Calculated properties

We ran r²SCAN+U on LaMo2F11 (Ibam) and found that its distance between the nearest molybdenum and fluorine atoms is 1.99 Å and its distance between the nearest lanthanum and fluorine atoms is 2.41 Å.
We ran GAM on Mg₄ZnS₄Te (Imm2, #44) and found that its mean atomic volume is 24.6 Å3/atom.
We ran strained cells' levels (r²SCAN, without spin-orbit coupling) on YGeSbTe₄ (P2₁/m, #11) and found that its hole deformation potential is 5.0 eV.
We ran r²SCAN+rVV10 on BaPmAgTe₃ (Cmcm, #63) and found that its E_form is -1.51 eV per atom.
When Y2ScAl (Imm2) is calculated with r2SCAN, the C11 is 89.1 GPa, the C12 is 43.7 GPa, the C13 is 36.3 GPa, the C22 is 106 GPa, the C23 is 11.6 GPa and the C33 is 115 GPa.
When LuNi5 (P6/mmm) is calculated with r²SCAN+DMFT at 600 K with a fixed double counting, paramagnetic, the band gap of the paramagnetic state from DMFT is 0.0 eV, the largest DMFT instantaneous local moment m_inst along the spin quantisation axis is 1.01 μ_B and the largest screened local moment along one axis from paramagnetic DMFT is 0.15 μ_B.
We ran r2SCAN on TiIrGe (Pnma, #62) and found that its N(EF) including spin-orbit coupling is 0.77 per eV per atom.
When the (11-20) surface of La2CoNiO6 (R-3) (8.1 Å film) is calculated with PBEsol (remark: doubtful), the work function Φ is 5.14 eV.
We ran PET-OMat-S (machine-learned potential) on Nb4CrMoB4 (P4/m) (remark: without LO-TO splitting) and found that its top zone-centre optical mode is 638 cm⁻¹.
We ran r2SCAN on a (1 0 1) slab of Ta₂NbC₃ (Immm, #71) (terminated by TaC over NbC) and found that its half the trace of the surface stress tensor (tensile positive) is 0.9 N/m.
We ran r2SCAN on PdAsS (P213) and found that its G is 41 GPa and its tensile modulus is 109 GPa.
We ran r2SCAN on LaAg3In2 (Cmmm) and found that its bulk resistivity times mean free path along the axis where the product is largest is 17.2 ×10⁻¹⁶ Ω m².